Calculated properties

At the r2SCAN+rVV10 level, RuOCl$_2$ [Immm, orthorhombic] shows a cell volume V of 145.3 Å³ and a number of atoms in the cell of 8.
According to r2SCAN+rVV10, Cs$_2$CuGeBr$_2$Cl$_4$ [I4/mmm, tetragonal] has a cell volume V (20 atoms) of 533.8 Å³.